First-principles data

In3Pd2NiLu3 in #189 was studied in DFT (r2SCAN), where its net moment equals 0.00 μB/formula unit.
Within DFT (r2SCAN), ZnFeBaF6 in #149 (remark: another spin order may be lower) is found to have a net magnetic moment of 4.00 μB/formula unit.
rhombohedral UGd6O12 was studied in PBEsol+SOC (remark: other calculations of this phase find no net moment), where its magnetic moment equals 41.72 μB per formula unit.
NbTi2As3 in #194 was studied in DFT (r2SCAN), where its total magnetic moment per formula unit equals 0.00 μB.
Within DFT (r2SCAN), Zr5B4 in #187 is found to have a total moment μ_tot of 0.00 μB per formula unit.
Within hybrid DFT (HSE06), VO2 in #63 (remark: other calculations of this phase find no net moment) is found to have a total magnetic moment per formula unit of 1.00 μB.
FePtO3 in Cmmm was studied in WC (remark: another spin order may be lower), where its total magnetic moment equals 3.01 μB/formula unit.
Within DFT (r2SCAN), RuZnSbO6 in #102 is found to have a total moment μ_tot of 0.00 μB per formula unit.